r²SCAN+rVV10 gives rock-salt TeZn a unit cell volume of 184.9 Å³ and a number of atoms in the cell of 8. r2SCAN meta-GGA gives Ba₂GaSe₃ (space group C2/c) a unit cell volume (48 atoms) of 1567 Å³. DFT (PBEsol) predicts that CFKO₃Sr (space group P6̄m2) has a unit cell volume of 111.0 Å³, a number of atoms in the cell of 7 and a volume per atom of 15.85 Å³. HISS predicts that Nb₄ScTa₃ (space group P4/mmm) has a unit cell volume (8 atoms) of 148.4 Å³. r2SCAN meta-GGA predicts that ordered Ba₀.₅Sr₂.₅SiO₅ (space group Fmm2) has a unit cell volume of 1061 Å³ and a number of atoms in the cell of 72. r2SCAN meta-GGA gives Ir₂MgSi (space group Fm3̄m) a unit cell volume of 213.6 Å³ and a number of formula units Z of 4. PET-MAD-S 1.6+D3(BJ) (machine-learned potential) gives Li2CaMgBrCl5 (space group P1) a unit cell volume of 218.2 Å³ and a number of formula units Z of 1. SevenNet-l3i5 (machine-learned potential) gives NaNbO₆Sb₂ (space group P4mm) a unit cell volume of 159.2 Å³ and a number of formula units Z of 1. DFT (PBEsol) gives ordered Cs₀.₅Rb₀.₅HI₂ (space group I422) a unit cell volume of 620.4 Å³ and a number of atoms in the cell of 16. DFT (PBEsol) predicts that Ni₃PdSi₂Ti₂ (space group Pmm2) has a unit cell volume of 99.44 Å³, a number of atoms in the cell of 8 and a volume per atom of 12.43 Å³. SOGGA predicts that Mn2SbBi (space group R-3m) has a unit cell volume (hexagonal axes, 12 atoms) of 253.8 Å³ and a volume per atom of 21.15 Å³. PET-OMat-S (machine-learned potential) gives ordered Sn₀.₅Ge₀.₅ (space group P6₃/mmc) a unit cell volume (4 atoms) of 101.5 Å³. r²SCAN+rVV10 gives Cs₂HgK₄S₃ (space group R3m) a unit cell volume (hexagonal axes, 30 atoms) of 1142 Å³ and a volume per atom of 38.08 Å³. r2SCAN meta-GGA predicts that Ag₂KPTe₄ (space group I4̄2m) has a unit cell volume (16 atoms) of 519.3 Å³. r2SCAN meta-GGA predicts that MgO₆Os₂ (space group C2/m) has a unit cell volume of 190.6 Å³ and a number of formula units Z of 2. DFT-LDA predicts that GeMg₃O₈Zn₃ (space group C2/m) has a unit cell volume of 296.8 Å³, a number of formula units Z of 2 and a volume per atom of 9.892 Å³. r2SCAN meta-GGA gives Cs₂MgSi₄ (space group I222) a unit cell volume of 587.9 Å³ and a number of formula units Z of 2. r2SCAN meta-GGA gives ordered Sr₀.₅Ca₀.₅Zr₀.₅Ti₀.₅O₃ (space group P4̄2c) a unit cell volume of 250.8 Å³ and a number of atoms in the cell of 20. PBE0 gives AlLiO₈S₂ (space group Cm) a unit cell volume (24 atoms) of 298.6 Å³. r2SCAN meta-GGA gives C₂HfSi (space group R3m) a unit cell volume (hexagonal axes) of 157.2 Å³ and a number of atoms in the cell of 12. DFT (PBEsol) predicts that Nb₃W₅ (space group C2) has a unit cell volume (Z = 2) of 260.0 Å³. r2SCAN meta-GGA predicts that O₄RuSb (space group I4₁md) has a unit cell volume of 270.5 Å³ and a number of atoms in the cell of 24. r2SCAN meta-GGA predicts that B₂K₂O₆Zr (space group R3̄m) has a unit cell volume (hexagonal axes) of 424.1 Å³ and a number of atoms in the cell of 33. r2SCAN meta-GGA predicts that HgPbS₂ (space group P4̄m2) has a unit cell volume (Z = 1) of 122.5 Å³. r2SCAN meta-GGA predicts that Ge₄Ni₂TaZr (space group P4mm) has a unit cell volume of 123.2 Å³ and a number of formula units Z of 1. HSE06 hybrid DFT predicts that Al₂FeLiO₆ (space group C2/m) (remark: not the ground state) has a unit cell volume (20 atoms) of 203.3 Å³. PET-OMAD-S (machine-learned potential) gives In (space group I4/mmm) (remark: doubtful) a unit cell volume of 51.19 Å³, a number of atoms in the cell of 2 and a volume per atom of 25.59 Å³. r²SCAN+rVV10 gives SrCd2P2 (space group P-3m1) a unit cell volume of 118.1 Å³, a number of atoms in the cell of 5 and a volume per atom of 23.62 Å³. r²SCAN-L predicts that antifluorite K₂Se has a unit cell volume (Z = 4) of 444.7 Å³. DFT (PBE) gives Co₇Er₄Ga₆ (space group Im3̄m) a unit cell volume of 539.6 Å³ and a number of atoms in the cell of 34. r²SCAN+D3(BJ) predicts that Br₂GeLu₂ (space group P3̄m1) has a unit cell volume (Z = 1) of 136.1 Å³ and a volume per atom of 27.22 Å³. HSE06 hybrid DFT predicts that InSc₂Te (space group R3m) has a unit cell volume (hexagonal axes) of 303.2 Å³ and a number of atoms in the cell of 12.